Calculated properties

| compound | space group | functional | result | lab value |
|---|---|---|---|---|
| Al1 Nb1 Tc2 | Fm-3m, #225 | the RPA on formation and cohesion (on PBEsol's orbitals) | RPA-calculated E_form -0.35 eV per atom | - |
| griceite (LiF) | - | the RPA on formation and cohesion (on PBE's orbitals) | RPA-calculated E_form -3.13 eV per atom; RPA cohesive energy 4.19 eV per atom | formation enthalpy -616 kJ/mol (298 K), cohesive energy 849 kJ/mol (enthalpy of atomization) |
| β-BaCu2S2 | - | the RPA on formation and cohesion (on PBEsol's orbitals) | RPA-calculated E_form -1.13 eV per atom; RPA cohesive energy 3.84 eV per atom | - |